{"formula": "MoPt9Zn2", "sg": "P4/mmm", "xc": "r2SCAN + SOC", "magnetic anisotropy energy density [MJ/m³]": 0.14, "magnetic anisotropy ΔE [meV per magnetic atom]": 0.16}
{"formula": "ZnCrSiO5", "sg": "P-1", "xc": "r2SCAN + SOC", "magnetic anisotropy energy density [MJ/m³]": 0.057, "magnetic anisotropy ΔE [meV per magnetic atom]": 0.030, "spin magnetization [T]": 0.27}
{"formula": "K2RaIrO4", "sg": "I-4m2", "xc": "r2SCAN + SOC", "magnetic anisotropy energy density [MJ/m³]": 13.9, "magnetic anisotropy ΔE [meV per magnetic atom]": 13}
{"formula": "La2CrAl3", "sg": "R-3m", "xc": "r2SCAN + SOC", "magnetic anisotropy energy density [MJ/m³]": 0.35, "magnetic anisotropy ΔE [meV per magnetic atom]": 0.29}